Computed values

Q: What does DFT (PBEsol) give for rhombohedral GaGePb (R3̄m)?
A: The lowest optical phonon at the zone centre (negative if imaginary) is 21.99 cm⁻¹.

Task: estimate the r2SCAN meta-GGA result for tetragonal In₁₄SnZn (P4/mmm).
Answer: states at the Fermi level per eV per atom of its element (Zn 3d) 0.006, states at the Fermi level per eV per atom of its element (In 5s) 0.13, states at the Fermi level per eV per atom of its element (In 5p) 0.30, states at the Fermi level per eV per atom of its element (Sn 5s) 0.10 and states at the Fermi level per eV per atom of its element (Sn 5p) 0.43

Q: What does r2SCAN meta-GGA give for tetragonal IrScSi₃ (I4mm)?
A: The mean Bader charge (Sc) is 1.64 e, the mean Bader charge (Ir) is -3.01 e and the mean Bader charge (Si) is 0.45 e.

Q: What does MACE-MPA-0 (machine-learned potential) give for tetragonal Au₂BRh₄Sc₂ (I4/mmm)?
A: The lowest optical phonon at the zone centre (negative if imaginary) is 58.51 cm⁻¹.

Task: estimate the HSE06 hybrid DFT result for a defect pair of Zn at the Ga position and C at the N position (Zn_{Ga}–C_{N}) in wurtzite gallium nitride (P6₃mc).
Answer: transition level above valence band (+4/-1) 0.79 eV, transition level below conduction band (+4/-1) 2.40 eV, transition level above valence band (-1/-2) 2.10 eV and transition level below conduction band (-1/-2) 1.09 eV

Q: What does r2SCAN+rVV10 give for WMoTeS3 (P3m1) (remark: metallic, and in good metals electrons carry most of the heat)?
A: The bulk over shear modulus is 1.49, the longitudinal sound speed is 3.87 km/s, the transverse sound speed is 2.30 km/s, the mean sound speed is 2.55 km/s, the Debye temperature is 281 K and the minimum lattice thermal conductivity is 0.65 W/(m K).

Q: What does r2SCAN meta-GGA give for RbBrF6 (R-3)?
A: The quadrupole coupling size (Br) is 6.35 MHz, the highest NQR line (Br) is 3.17 MHz, the field gradient Vzz (F) is 20.2 ×10²¹ V/m² and the field gradient's asymmetry (F) is 0.06.

Task: estimate the r2SCAN meta-GGA result for cubic CdCs₂F₆Pb (Fm3̄m).
Answer: field gradient Vzz (Cs) 0.00 ×10²¹ V/m², field gradient Vzz (Pb) 0.00 ×10²¹ V/m², field gradient Vzz (Cd) 0.00 ×10²¹ V/m², field gradient Vzz (F) 6.20 ×10²¹ V/m² and field gradient's asymmetry (F) 0.00

Task: estimate the r2SCAN meta-GGA result for a neutral Ni vacancy in LaNiP (P63/mmc) (Ni-rich).
Answer: unrelaxed formation energy 0.85 eV and change of net moment 0.0 μB

Q: What does r2SCAN meta-GGA give for tetragonal AlAu₂GaLa (P4/nmm)?
A: The interband ε2 (3 eV) is 7.7 and the interband ε2 (5 eV) is 7.4.

Q: What does HSE06 hybrid DFT give for electron carriers in tetragonal Bi₂ClO₄Sm (P4/mmm)?
A: The Seebeck coefficient at 300 K (doping 1e+18 per cm³) is -341 μV/K, the Seebeck coefficient at 300 K (doping 1e+19 per cm³) is -158 μV/K and the Seebeck coefficient at 300 K (doping 1e+20 per cm³) is -44 μV/K.

Task: estimate the HSE12s result for monoclinic SSi₂Te₃ (Cm).
Answer: computed band gap 1.34 eV

Task: estimate the r2SCAN+DMFT at 600 K with a fixed double counting, paramagnetic result for tetragonal B₄CaFe₄ (P4₂/n).
Answer: paramagnet's gap by DMFT 0.0 eV

Task: estimate the r2SCAN+rVV10 result for Tb4SiBr6 (Pbam).
Answer: interband ε2 (3 eV) 2.5 and interband ε2 (5 eV) 2.6

Task: estimate the r2SCAN meta-GGA result for monoclinic Ca₂GaMg₃Pt₂ (Cm).
Answer: mean Bader charge (Ca) 1.36 e, mean Bader charge (Mg) 1.19 e, mean Bader charge (Pt) -2.96 e and mean Bader charge (Ga) -0.37 e

Q: What does r2SCAN meta-GGA give for rhombohedral O₆SbY₃ (R3̄)?
A: The computed band gap is 2.41 eV.